HSE06 gives Ca2As2O7 (P-1) a calculated band gap of 5.5 eV.

HSE06 predicts that Na₂Pb₃CeSe₆ (C2/m) has a calculated band gap of 1.3 eV.

HSE06 gives Co₂PdPt₃ (P4/mmm) a calculated band gap of 0.0 eV.

DD-r2SCANH gives barium aluminum niobate (Ba₂AlNbO₆) (Fm-3m) a calculated band gap of 5.1 eV.

HSE06+D3 predicts that HP1-silicon(IV) sulfide (P2₁/c) has a calculated band gap of 4.3 eV.

HSE06 predicts that BaLa2Te4 (Pnma) has a calculated band gap of 1.4 eV.

HSE06 predicts that PdTiS2 (R-3m) has a calculated band gap of 0.0 eV.

HSE06 gives Rb₃YBr₆ (R-3) (same cell size and shape as Rb₃ScBr₆) a calculated band gap of 5.7 eV.